First-principles data

According to DFT-r2SCAN, cubic Au1 Gd1 In1 Li1 (space group F-43m, no. 216) has an electron effective mass m* of 0.44 m_0.
According to DFT (LDA), orthorhombic Br1 Cs4 F3 (space group Pmmm, no. 47) has an electron effective mass m* of 0.38 m_0.
At the DFT-r2SCAN level, monoclinic Cd2 Mg2 O5 S1 Zn2 (space group C2, no. 5) shows an electron effective mass m* of 0.22 m_0.
At the DFT-r2SCAN level, orthorhombic ordered Hf0.5Ti0.5O2 (space group P21212, no. 18) shows an electron effective mass m* of 5.60 m_0.
According to r2SCAN+U, monoclinic In1 O4 W1 (space group P21/c, no. 14) has an electron effective mass m* of 1.50 m_0.
According to DFT-r2SCAN, NaCl-type cesium fluoride has an electron effective mass m* of 0.45 m_0.
According to DFT-r2SCAN, perovskite barium hafnium sulfide has an electron effective mass m* of 0.39 m_0.
According to DFT-r2SCAN, V3PO7 (space group R3m) (remark: doubtful) has an electron effective mass m* of 2.69 m_0.